| crystal | symmetry | functional | remark | result |
|---|---|---|---|---|
| Mg6 S1 Se2 Te3 | No. 12 | HSE06 | - | unit cell volume (Z = 2) 545.4 Å³ |
| ordered Rb0.5K0.5Br | No. 225 | r2SCAN0 | - | volume of the conventional unit cell (16 atoms) 532.5 Å³ |
| Nb3Ir | Pm-3n | r2SCAN | - | cell volume 136.6 Å³; number of atoms in the cell 8; volume per atom 17.07 Å³ |
| S1 Si1 Te1 | No. 12 | HSE06 | - | cell volume V (Z = 4) 459.7 Å³; volume per atom 38.31 Å³ |
| ordered Ba0.5Sr0.5C2N2S2 | No. 5 | PBEsol | - | conventional cell volume (28 atoms) 555.0 Å³; volume per atom 19.82 Å³ |
| Fe6 Ge1 Si3 Sn2 | No. 187 | PBEsol | - | volume of the unit cell (12 atoms) 167.2 Å³; volume per atom 13.93 Å³ |
| Br6 Na2 W1 | No. 148 | r2SCAN+rVV10 | - | volume of the conventional unit cell (hexagonal axes) 770.3 Å³; number of formula units Z 3 |
| Cs1 Cu3 F12 Na4 | No. 204 | r2SCAN | - | unit-cell volume 541.2 Å³; number of formula units Z 2; volume per atom 13.53 Å³ |
| Ge1 Mn2 | No. 189 | PBEsol | - | volume of the conventional unit cell 119.2 Å³; number of formula units Z 3 |
| Li2 Mg1 | No. 63 | r2SCAN | - | volume of the unit cell 248.6 Å³; number of atoms in the cell 12 |
| Be1 Se3 Zn2 | No. 44 | PET-OMat-S (machine-learned potential) | - | unit cell volume (12 atoms) 256.4 Å³ |
| fcc Ca | Fm-3m | LDA | - | unit cell volume (4 atoms) 152.7 Å³ |
| Mo1 Nb1 Se4 | No. 59 | PBE+D3(BJ) | - | unit cell volume (Z = 2) 243.4 Å³ |
| BaCaHfTiO6 | F-43m | RPBE | - | unit cell volume 547.4 Å³; number of atoms in the cell 40; volume per atom 13.69 Å³ |
| Ag1 Co3 Cu3 | No. 44 | EAM (force field) | - | unit cell volume (Z = 2) 175.1 Å³; volume per atom 12.51 Å³ |
| AgCl3 | R-3m | AM05 | - | cell volume V (hexagonal axes) 315.8 Å³; number of atoms in the cell 12 |
| Al1 Ga3 Y2 | No. 8 | r2SCAN | - | conventional cell volume 243.6 Å³; number of formula units Z 2; volume per atom 20.30 Å³ |
| W4Co2C | Fd-3m | PBE | - | cell volume 1445 Å³; number of atoms in the cell 112 |
| As1 Cd1 P1 | No. 24 | r2SCAN+rVV10 | - | unit cell volume (12 atoms) 280.7 Å³ |
| SrNiF6 | R-3 | r2SCAN+U | - | unit cell volume (hexagonal axes, 24 atoms) 284.9 Å³; volume per atom 11.87 Å³ |
| Ag2 Hg1 I2 S1 | No. 36 | r2SCAN+D4 | - | volume of the unit cell 745.2 Å³; number of atoms in the cell 24 |
| FeGa4 | Im-3m | PBE+rVV10L | doubtful | cell volume V 169.2 Å³; number of atoms in the cell 10 |
| Fe3 N2 | No. 139 | PBEsol | not the ground state | cell volume V 87.76 Å³; number of atoms in the cell 10; volume per atom 8.776 Å³ |
| Cd1 Hg1 S1 Se1 | No. 156 | PBEsol | - | cell volume V 107.5 Å³; number of formula units Z 1 |
| Pt2 Rh1 Ti3 | No. 123 | r2SCAN | - | cell volume 90.58 Å³; number of atoms in the cell 6; volume per atom 15.10 Å³ |
| ordered Cs0.75Rb0.25NaSe0.5Te0.5 | No. 107 | r2SCAN | - | cell volume V 874.5 Å³; number of atoms in the cell 24 |
| K2Cr4O13 | C2 | r2SCAN | - | cell volume V (Z = 2) 668.8 Å³ |
| Al5 As3 In2 N4 | No. 160 | r2SCAN+SOC | - | cell volume V (hexagonal axes) 677.2 Å³; number of formula units Z 3 |
| Mo2 S7 Se3 W3 | No. 8 | optB88-vdW | - | conventional cell volume 577.1 Å³; number of formula units Z 2; volume per atom 19.24 Å³ |
| Al1 Hf4 In1 Nb4 | No. 65 | r2SCAN | - | cell volume V 394.1 Å³; number of formula units Z 2; volume per atom 19.70 Å³ |
| W2Re3Be | P63/mmc | r2SCAN | - | unit-cell volume (12 atoms) 172.6 Å³ |
| Pt1 Ru1 | No. 187 | PBEsol | - | conventional cell volume (2 atoms) 28.35 Å³ |